Computed values

Li2Co2(SO4)3 [Pbcn] was studied in r²SCAN+U fit to orders, Monte Carlo, where its Néel temperature from energy mapping equals 11 K.